Calculated properties

Within r2SCAN+U, harmonic, at constant volume, NdCu3Al4O12 in #204 is found to have a phonon heat capacity at 298 K in the harmonic approximation (r2SCAN+U) of 346 J/(mol K).

Within r2SCAN meta-GGA, NbNiRu2 in #123 is found to have an E above hull of 0.0 meV per atom, an atomisation energy per atom of 6.14 eV/atom, a density of states at the Fermi energy of 0.81 per eV per atom, a bare electronic specific heat coefficient γ of 7.64 mJ/(mol K²) and a density of 10.73 g/cm^3.

Within r2SCAN+rVV10, potassium hexaiodotechnetate(IV) (K2TcI6) in #14 is found to have a phonon contribution to the entropy (T = 50 K) of 110.7 J/(mol K), a phonon contribution to the entropy (T = 100 K) of 227.7 J/(mol K), a phonon contribution to the entropy (T = 200 K) of 369.9 J/(mol K), a phonon contribution to the entropy (T = 298 K) of 457.2 J/(mol K), a phonon contribution to the entropy (T = 600 K) of 612.9 J/(mol K) and a phonon contribution to the entropy (T = 1000 K) of 727.2 J/(mol K).

Within PBEsol+DMFT, SrCr2C2 in #139 ((001) plane strained biaxially by +1%, remaining dimensions unchanged) is found to have an electronic specific-heat coefficient γ of 21.430 mJ/(mol K²).

Er2FeC4 in #72 was studied in r2SCAN meta-GGA, where its E above hull equals 0.0 meV per atom, its density of states at the Fermi energy equals 0.02 per eV per atom, its bare electronic specific heat coefficient γ equals 0.42 mJ/(mol K²), its density equals 8.36 g/cm^3 and its net moment of the non-4f electrons equals 0.00 μB per formula unit.

Ba2MgBi2 in #36 was studied in r2SCAN+rVV10, where its isochoric molar heat capacity at 50 K equals 73.5 J/(mol K), its isochoric molar heat capacity at 100 K equals 104.0 J/(mol K), its isochoric molar heat capacity at 200 K equals 118.5 J/(mol K), its isochoric molar heat capacity at 298 K equals 122.0 J/(mol K), its isochoric molar heat capacity at 600 K equals 124.0 J/(mol K) and its isochoric molar heat capacity at 1000 K equals 124.5 J/(mol K).

Within r2SCAN+U, GdCrTeO6 in #163 is found to have an isochoric molar heat capacity at 50 K of 23.4 J/(mol K), an isochoric molar heat capacity at 100 K of 61.2 J/(mol K), an isochoric molar heat capacity at 200 K of 125.1 J/(mol K), an isochoric molar heat capacity at 298 K of 163.8 J/(mol K), an isochoric molar heat capacity at 600 K of 205.2 J/(mol K) and an isochoric molar heat capacity at 1000 K of 216.9 J/(mol K).

Th6Mg23 in #225 was studied in r2SCAN meta-GGA, where its isochoric molar heat capacity at 50 K equals 212 J/(mol K), its isochoric molar heat capacity at 100 K equals 452 J/(mol K), its isochoric molar heat capacity at 200 K equals 629 J/(mol K), its isochoric molar heat capacity at 298 K equals 679 J/(mol K), its isochoric molar heat capacity at 600 K equals 710 J/(mol K) and its isochoric molar heat capacity at 1000 K equals 719 J/(mol K).

Sc4Bi2AsP in P2/m was studied in r2SCAN meta-GGA, where its E above hull equals 41 meV per atom, its atomisation energy per atom equals 4.57 eV/atom, its density of states at the Fermi energy equals 0.22 per eV per atom, its bare electronic specific heat coefficient γ equals 4.08 mJ/(mol K²), its density equals 6.33 g/cm^3 and its SOC-corrected formation energy equals -1.201 eV/atom.

HgCdS2 in #115 was studied in r2SCAN+rVV10, where its isochoric molar heat capacity at 50 K equals 40.0 J/(mol K), its isochoric molar heat capacity at 100 K equals 63.2 J/(mol K), its isochoric molar heat capacity at 200 K equals 86.0 J/(mol K), its isochoric molar heat capacity at 298 K equals 93.2 J/(mol K), its isochoric molar heat capacity at 600 K equals 98.0 J/(mol K) and its isochoric molar heat capacity at 1000 K equals 99.2 J/(mol K).

NbRhSn half-Heusler was studied in r2SCAN meta-GGA, where its isochoric molar heat capacity at 50 K equals 17.4 J/(mol K), its isochoric molar heat capacity at 100 K equals 45.6 J/(mol K), its isochoric molar heat capacity at 200 K equals 65.4 J/(mol K), its isochoric molar heat capacity at 298 K equals 70.2 J/(mol K), its isochoric molar heat capacity at 600 K equals 73.8 J/(mol K) and its isochoric molar heat capacity at 1000 K equals 74.4 J/(mol K).

La8In2Bi in #12 was studied in r2SCAN meta-GGA, where its E above hull equals 84 meV per atom, its atomisation energy per atom equals 3.95 eV/atom, its density of states at the Fermi energy equals 1.09 per eV per atom, its bare electronic specific heat coefficient γ equals 28.3 mJ/(mol K²), its density equals 7.00 g/cm^3 and its SOC-corrected formation energy equals -0.445 eV/atom.

Na3BiMg2O6 in #12 was studied in r2SCAN meta-GGA, where its phonon contribution to the entropy (T = 50 K) equals 8 J/(mol K), its phonon contribution to the entropy (T = 100 K) equals 43 J/(mol K), its phonon contribution to the entropy (T = 200 K) equals 142 J/(mol K), its phonon contribution to the entropy (T = 298 K) equals 228 J/(mol K), its phonon contribution to the entropy (T = 600 K) equals 414 J/(mol K) and its phonon contribution to the entropy (T = 1000 K) equals 562 J/(mol K).

Within r2SCAN meta-GGA, Y3Ag3Au2 in #189 is found to have an E above hull of 38 meV per atom, an atomisation energy per atom of 4.05 eV/atom, a density of states at the Fermi energy of 0.52 per eV per atom, a bare electronic specific heat coefficient γ of 9.76 mJ/(mol K²), a density of 9.03 g/cm^3 and a SOC-corrected formation energy of -0.593 eV/atom.

Within r2SCAN meta-GGA, Sr2Sn3O8 in C2/m is found to have a phonon contribution to the entropy (T = 50 K) of 18 J/(mol K), a phonon contribution to the entropy (T = 100 K) of 69 J/(mol K), a phonon contribution to the entropy (T = 200 K) of 176 J/(mol K), a phonon contribution to the entropy (T = 298 K) of 266 J/(mol K), a phonon contribution to the entropy (T = 600 K) of 465 J/(mol K) and a phonon contribution to the entropy (T = 1000 K) of 624 J/(mol K).

CeRhSiH in #129 was studied in r2SCAN meta-GGA, where its E above hull equals 0.0 meV per atom, its atomisation energy per atom equals 5.07 eV/atom, its density of states at the Fermi energy equals 0.68 per eV per atom, its bare electronic specific heat coefficient γ equals 6.40 mJ/(mol K²) and its density equals 7.05 g/cm^3.